pyrite-type zinc diselenide, at 300 K
functional: r2SCAN
κ_lat: 1.4 W m-1 K-1
lattice contribution to thermal conductivity in the isotopically pure limit: 1.4 W m-1 K-1
lattice contribution to the thermal conductivity with 100 nm grains: 1.1 W m-1 K-1
phonon thermal diffusivity: 0.75 mm²/s
volumetric specific heat at constant volume: 1.90 MJ/(m³ K)
heat-capacity-weighted phonon–phonon linewidth in per cent of frequency: 5.7